Ti3N (space group P6322, hexagonal)
functional: PET-OMat-S (machine-learned potential)
unit cell volume (8 atoms): 110.7 Å³

YNi4Ga (space group Cmmm)
functional: DFT (r2SCAN)
unit cell volume (12 atoms): 165.3 Å³

LuCaCsF6 (space group F-43m, cubic)
functional: DFT (r2SCAN)
unit cell volume (Z = 4): 688.0 Å³

Mo2Se3Te (space group P3m1)
functional: MACE-MPA-0+D3(BJ) (machine-learned potential)
unit cell volume: 128.0 Å³
number of atoms in the cell: 6
volume per atom: 21.34 Å³

Zr2Mn2Y2CaNaO12 (space group Cc, monoclinic)
functional: DFT (r2SCAN)
unit cell volume (80 atoms): 940.0 Å³

Pb5SnLa8 (space group I-4, tetragonal)
functional: WC
unit cell volume (Z = 2): 936.7 Å³

MoAg2I4O14 (space group C2/c, monoclinic)
functional: revPBE
unit cell volume (84 atoms): 1522 Å³

Ni6VGe6 (space group P6/mmm, hexagonal)
functional: DFT (r2SCAN)
unit cell volume (13 atoms): 167.4 Å³
volume per atom: 12.88 Å³